Calculated properties

At the r²SCAN level, Ca2Pd2Au3 in C2/m shows a conventional cell volume of 283.2 Å³ and a number of formula units Z of 2. At the LDA level, NiBNP in No. 187 shows a conventional cell volume (Z = 1) of 50.38 Å³. At the PBE+D3(BJ) level, InGaNAs in No. 25 shows a conventional cell volume of 75.91 Å³ and a number of atoms in the cell of 4. According to r²SCAN, U5N4S in No. 166 has a conventional cell volume (hexagonal axes) of 477.0 Å³, a number of atoms in the cell of 30 and a volume per atom of 15.90 Å³. According to MACE-MPA-0 (machine-learned potential), Cu2CdGeS4 in No. 40 has a conventional cell volume of 663.1 Å³ and a number of atoms in the cell of 32. At the PET-OMat-S (machine-learned potential) level, Mn4FePt3 intermetallic in No. 47 shows a conventional cell volume of 114.4 Å³, a number of atoms in the cell of 8 and a volume per atom of 14.30 Å³. At the r²SCAN level, the barium germanide BaGe2 in No. 212 shows a conventional cell volume of 335.0 Å³ and a number of atoms in the cell of 12. According to r2SCAN+rVV10, Cs6SI2Cl2 in C2/m has a conventional cell volume of 1161 Å³ and a number of formula units Z of 2. According to LDA, W3V intermetallic in No. 225 has a conventional cell volume (16 atoms) of 235.1 Å³. According to GGA-PBEsol, Ti4PbSn intermetallic in No. 187 has a conventional cell volume (Z = 1) of 108.5 Å³. At the PET-OMAD-S (machine-learned potential) level, NaBiTe2 in R3m shows a conventional cell volume (hexagonal axes, Z = 3) of 472.0 Å³ and a volume per atom of 39.34 Å³. According to GGA-PBEsol, Sc3OsRuAu in I4/mmm has a conventional cell volume (Z = 4) of 403.8 Å³ and a volume per atom of 16.82 Å³. At the r²SCAN level, SmGa intermetallic in No. 63 shows a conventional cell volume of 203.1 Å³ and a number of atoms in the cell of 8. At the r²SCAN level, Ba4RhPd intermetallic in No. 14 shows a conventional cell volume of 514.9 Å³ and a number of formula units Z of 2. At the r²SCAN level, the hafnium titanium molybdenum nitride Hf2Ti10Mo4N15 in No. 139 shows a conventional cell volume of 625.0 Å³ and a number of formula units Z of 2. According to r²SCAN, the zirconium titanium bismuth phosphide Zr3TiBi2P2 in No. 156 has a conventional cell volume of 169.5 Å³, a number of formula units Z of 1 and a volume per atom of 21.19 Å³. According to GGA-PBE, PbGeSi10 in No. 1 has a conventional cell volume of 264.4 Å³ and a number of atoms in the cell of 12. According to r²SCAN, the sodium uranium oxide Na4UO5 in No. 87 has a conventional cell volume of 259.6 Å³ and a number of formula units Z of 2. At the HSE12s level, TiPtAg in P4/nmm shows a conventional cell volume (Z = 2) of 97.65 Å³. At the SevenNet-0 (machine-learned potential) level, CdGeZn2Sn2O8 in No. 12 shows a conventional cell volume of 375.0 Å³ and a number of atoms in the cell of 28. According to LDA, In2SbBr in No. 187 has a conventional cell volume of 249.8 Å³ and a number of atoms in the cell of 8. According to GGA-PBE, the calcium indium germanide Ca2InGe in No. 69 has a conventional cell volume of 833.2 Å³, a number of atoms in the cell of 32 and a volume per atom of 26.04 Å³. At the GGA-PBEsol level, In2Al2PAs3 in No. 25 shows a conventional cell volume of 197.5 Å³ and a number of atoms in the cell of 8. At the HSE06+D3 level, the lithium calcium arsenide LiCaAs in No. 62 shows a conventional cell volume (Z = 4) of 226.9 Å³. According to LDA, MnSe in P63/mmc has a conventional cell volume of 60.45 Å³, a number of atoms in the cell of 4 and a volume per atom of 15.11 Å³. At the HSE06+D3 level, the indium scandium chloride InScCl6 in No. 5 shows a conventional cell volume (16 atoms) of 439.5 Å³. At the MACE-MPA-0 (machine-learned potential) level, Cu2Fe3Al3 intermetallic in No. 71 shows a conventional cell volume of 194.9 Å³ and a number of formula units Z of 2. According to MACE-MPA-0 (machine-learned potential), the magnesium cadmium mercury telluride MgCdHg2Te4 in No. 8 has a conventional cell volume of 582.4 Å³ and a number of formula units Z of 2. According to LDA, AlGa3N2As2 in R3m has a conventional cell volume (hexagonal axes) of 392.7 Å³ and a number of formula units Z of 3. At the r²SCAN level, Ir2(SeO3)3 in P63/m shows a conventional cell volume of 496.7 Å³ and a number of formula units Z of 2. According to GGA-PBEsol, smithsonite (ZnCO3) in No. 167 has a conventional cell volume (hexagonal axes, Z = 6) of 280.4 Å³ and a volume per atom of 9.348 Å³. According to r²SCAN, Ba2HoAsO6 in No. 225 has a conventional cell volume (40 atoms) of 546.4 Å³.